First-principles data

formula; symmetry; theory; ΔV/V (AFQMC − DFT) [%]
Ga₂Se₂S; Imm2; AFQMC on the volume (against r2SCAN+rVV10); -0.9